Calculated properties

Q: What does r²SCAN+rVV10 give for monoclinic CaY2Se2S2 (P2/m)?
A: The electron effective mass is 0.45 m_0.